r²SCAN+rVV10 predicts that MgPtBi (F-43m) has a magnetic moment of 0.00 μB/formula unit.

r²SCAN predicts that skutterudite FeSb3 has a total spin moment per formula unit of 0.00 μB.

r²SCAN gives Ga8C (C2/m) a magnetic moment of 0.00 μB/formula unit.

LDA+U predicts that PbCuF4 (C2/m) (remark: another spin order may be lower) has a total moment μ_tot of 1.00 μB per formula unit.